DFT results

DFT-PBE run on CaMgGe (Pnma) finished: unit cell volume (Z = 4) = 282.5 Å³
DFT (LDA) run on nickel (Im3̄m) finished: unit cell volume (2 atoms) = 20.16 Å³, volume per atom = 10.08 Å³
DFT-PBEsol run on Al₂ScPd₃ (P4/mmm) finished: unit cell volume (6 atoms) = 90.80 Å³
PET-MAD-S 1.6 (machine-learned potential) run on Ti₂TaNbGe₂ (P4̄m2) finished: unit cell volume = 102.3 Å³, number of formula units Z = 1
MS-PBEl run on Zr₂Nb₂VN₅ (P3m1) finished: unit cell volume = 109.8 Å³, number of formula units Z = 1
DFT-PBEsol run on PbCd₄Se₅ (Imm2) finished: unit cell volume = 599.6 Å³, number of formula units Z = 2, volume per atom = 29.98 Å³
PBE+U run on Sr3Nb2VO9 (P-3m1) finished: unit cell volume = 202.2 Å³, number of atoms in the cell = 15
DFT-r2SCAN run on YAg2Al3 (P6/mmm) finished: unit cell volume = 111.8 Å³, number of atoms in the cell = 6